DFT results

Within DD-RSH-CAM, Hf2ZrTiO8 (Cmm2) is found to have a calculated smallest direct gap of 5.542 eV. As measured, GaAs0.5Sb0.5 (alloy, F-43m) has a band gap of 0.81 eV. Within mBEEF, Ga2AsSb (Cm) is found to have a calculated smallest direct gap of 0.260 eV. Within r2SCAN+D3(BJ), ZnIn3SbTe4 (P1) (in the ZnIn3AsTe4 lattice) is found to have a calculated smallest direct gap of 1.293 eV. In2Al3P5 (11-20) (R3m) (8.0 Å thin film) was studied in HSE, where its calculated smallest direct gap equals 2.317 eV.